Computed values

A single niobium impurity atom in monoclinic Hf6CN5 in C2/m was studied in r2SCAN meta-GGA, where its ΔH_sol(Nb on Hf site) equals -0.85 eV, its E_sol(Nb_Hf) at the solubility limit equals 0.14 eV and its change in supercell volume on replacing one hafnium atom with niobium equals -1.4 Å³.